Computed values

r2SCAN predicts that N$_{40}$Si$_{36}$W$_{24}$ glass (remark: a learned potential made the glass; the alloy has partly unmixed; this method failed its lab check) has a total thermal conductivity κ$_{tot}$ at 100 K of 0.466 W m⁻¹ K⁻¹, a total thermal conductivity κ$_{tot}$ at 150 K of 0.646 W m⁻¹ K⁻¹, a total thermal conductivity κ$_{tot}$ at 200 K of 0.797 W m⁻¹ K⁻¹, a total thermal conductivity κ$_{tot}$ at 250 K of 0.934 W m⁻¹ K⁻¹, a total thermal conductivity κ$_{tot}$ at 400 K of 1.33 W m⁻¹ K⁻¹ and a total thermal conductivity κ$_{tot}$ at 500 K of 1.60 W m⁻¹ K⁻¹.
r2SCAN+rVV10 gives Al$_2$Ge$_5$O$_{13}$ (space group P$\bar{1}$, No. 2) an incompressibility of 249 GPa.
LDA predicts that the Ti$_5$Ru$_3$(110) surface (space group P4/mmm, No. 123) (6.5 Å thick film) has a computed band gap of 0.00 eV.
r2SCAN gives Na$_2$NpTi$_2$S$_6$ (space group C2/m, No. 12) a cell volume per atom of 21.7 Å³ per atom.